Calculations on grumiplucite (Bi2HgS4) with r2SCAN with spin–orbit coupling (remark: The undoped crystal's own electrons and holes change the coefficient by 10 μV/K or more up to 10¹⁸ per cm³ at 900 K, and the second set's often at heavier doping and lower temperature too. Those values hang on the gap, and on giving electrons and holes the same relaxation time. r2SCAN usually makes a gap too narrow. HSE06 gives these bands a gap of 1.35 eV) yield an intrinsic conductivity per unit relaxation time (σ/τ) at T = 600 K of 0.00022 ×10¹⁸ per Ω m s and an intrinsic conductivity per unit relaxation time (σ/τ) at T = 900 K of 0.012 ×10¹⁸ per Ω m s.

Calculations on Cu3PO4 (space group I-42m) with r2SCAN with spin–orbit coupling (remark: The undoped crystal's own electrons and holes change the coefficient by 10 μV/K or more up to 10²¹ per cm³ at 300 K, up to 10²¹ at 600 K and up to 10²¹ at 900 K, and the second set's often at heavier doping and lower temperature too. Those values, of which some even have their sign reversed, hang on the overlap, and on giving electrons and holes the same relaxation time. r2SCAN can close a real gap. HSE06 gives these bands a gap of 1.26 eV) yield an a-axis Seebeck coefficient αa (undoped, T = 300 K) of 9 μV/K, an a-axis Seebeck coefficient αa (undoped, T = 600 K) of -18 μV/K, an a-axis Seebeck coefficient αa (undoped, T = 900 K) of -41 μV/K, a Seebeck coefficient along c at zero doping and T = 300 K of -22 μV/K, a Seebeck coefficient along c at zero doping and T = 600 K of -53 μV/K and a Seebeck coefficient along c at zero doping and T = 900 K of -68 μV/K.

With PBEsol, we obtain for Li4SrSb2 (space group R-3m) an atomic volume of 22 Å3/atom.

With HSE06, we obtain for Li substituting for Zn (next to 1 S and 3 Se) in Cd2Zn3SSe4 (space group C2) (1 in 9) (remark: doubtful: it includes the strain energy of another functional's geometry) a substitution energy of 0.9 eV.

Calculations on BeInAlTeSe3 (space group P1) with PBEsol (remark: doubtful) yield a total (electronic + ionic) dielectric constant of 11.

Calculations on TeSe3O (space group P1) with HSE06 with spin–orbit coupling yield a Seebeck coefficient S of the undoped material at 900 K of 344 μV/K.

With r2SCAN, we obtain for CrNiRhPt (space group Pmmm) a net magnetic moment μ of 0.4 Bohr magnetons per atom.

With HSE06 with spin–orbit coupling, we obtain for wurtzite InN (space group P63mc) an a-axis Seebeck coefficient αa (undoped, T = 600 K) of -465 μV/K, an a-axis Seebeck coefficient αa (undoped, T = 900 K) of -296 μV/K, a Seebeck coefficient along c at zero doping and T = 600 K of -475 μV/K and a Seebeck coefficient along c at zero doping and T = 900 K of -304 μV/K.

Calculations on LaCrF6 (space group R-3m) with r2SCAN+U yield an atomic volume of 12 Å3/atom.

With r2SCAN, we obtain for Ca3SiO (space group Pm-3m) a CBM effective mass of 0.10 m₀.

With PBEsol+DMFT, we obtain for AuNiO2 (space group R-3m) a max. long-lived d moment (PM state) of 1.576 μ_B, a largest instantaneous d-electron local moment of 1.741 μ_B and a quasiparticle mass renormalization of 4.120.

With r2SCAN+rVV10 shifted to the HSE06 gap, we obtain for C14H14CdN2O5 (space group P-1) a principal refractive index at 589 nm (32° from a) of 1.69, a refractive index at 589 nm in a direction 58° from the b axis of 1.74 and a RI at 589 nm (28° from the c axis) of 1.92.

Calculations on an Y vacancy in C-type Y2O3 with r2SCAN yield an ε(0/3-) − Ev of 0.98 eV.

With r2SCAN, we obtain for Ag2AlAsS4 (space group P1) a number of 4d electrons per silver atom in filled states of 9.8, a mean energy of the filled silver 4d states measured from the valence band edge of -3.08 eV, a number of 3p electrons per aluminum atom in filled states of 1.7, a number of 4s electrons per arsenic atom in filled states of 1.8, a mean energy of the filled arsenic 4s states measured from the valence band edge of -10.45 eV and a number of 4p electrons per arsenic atom in filled states of 2.7.

With r2SCAN, we obtain for Bi2AmO4I (space group P4/mmm) a hole eff. mass (ab plane) of 18 m₀.

Calculations on HfTi2Pd9 (space group P4/mmm) with r2SCAN yield an atomic volume of 15 Å3/atom.

Calculations on Sr4Pd2In3 (space group C2/m) with r2SCAN yield an elastic shear modulus of 15.4 GPa, a Young modulus of 39.8 GPa, a ν of 0.30, a density ρ of 5.46 g/cm^3, an incompressibility K of 31.0 GPa and an AU of 1.5.

Calculations on Zr4CoAg (space group P4/mmm) with r2SCAN yield a maximum sphere-projected spin moment of 1.54 μ_B.

Calculations on AgGa3As2Se2 (space group P-4m2) (+2.4% biaxial strain parallel to (110)) with PET-MAD-S 1.6+D3(BJ) (machine-learned potential) yield a strain energy of 6.532 meV atom⁻¹ and an average of the two in-plane principal stresses (tension taken as positive) of 1.818 GPa.

With r2SCAN, we obtain for Ti3Fe8Si (space group R3m) a mean Bader effective charge QB of Ti of 1.31 e, a mean Bader effective charge QB of Fe of -0.43 e and a mean Bader effective charge QB of Si of -0.50 e.

Calculations on Y5RuSi2 (space group Pbam) with r2SCAN yield a mean Bader effective charge QB of Y of 1.47 e, a mean Bader effective charge QB of Ru of -2.75 e and a mean Bader effective charge QB of Si of -2.29 e.

With r2SCAN+rVV10, we obtain for cubic Cu (100) on a monoclinic Ba2ZnO3 (001) substrate a shortest nearest-neighbour distance across the interface of 1.92 Å and a dipole-induced potential shift at the interface of 2.25 eV.

Calculations on CuC6H8O4·2H2O (space group P-1) with r2SCAN+rVV10 and HSE06 yield an electronic contribution to the dielectric constant of 2.61, an ε_ionic of 1.18, a n of 1.61, a refractive index anisotropy (Δn) of 0.168, a reflectivity below the band gap of 0.055 and an electronic polarizability αe of 16.4 Å³ per formula unit.

With r2SCAN, we obtain for Ti6AgBi (space group Amm2) a C11 of 192 GPa, a C12 of 77.5 GPa, a C13 of 65.8 GPa, a C22 of 150 GPa, a C23 of 86.1 GPa and a C33 of 159 GPa.